Computed values

Er5Pt2Bi [I4/mcm]; DFT-r2SCAN; interband imaginary permittivity ε″ at 0.5 eV 73; interband imaginary permittivity ε″ at 0.75 eV 38; interband imaginary permittivity ε″ at 1 eV 32; interband imaginary permittivity ε″ at 1.25 eV 24; interband imaginary permittivity ε″ at 1.5 eV 23; interband imaginary permittivity ε″ at 2 eV 13
Hf3AgC [Cmcm]; DFT-r2SCAN; interband imaginary permittivity ε″ at 3 eV 8.4; interband imaginary permittivity ε″ at 5 eV 7.1